Calculated properties

We ran r2SCAN+U on CrMn2F6 (P42/mnm, no. 136) and found that its CBM effective mass is 1.70 m0.

We ran DFT-r2SCAN on Eu3Ge5 (Cmcm, no. 63) and found that its volume scaling exponent of the magnetic moment is 0.06 and its B is 51.4 GPa.